* Ca2ScRh7As3 [I-4m2]: r²SCAN distance to the convex hull 35 meV per atom, E_coh 5.01 eV/atom, N(EF) 0.73 per eV per atom, bare electronic specific heat coefficient γ 22.5 mJ/(mol K²), ρ 7.91 g cm⁻³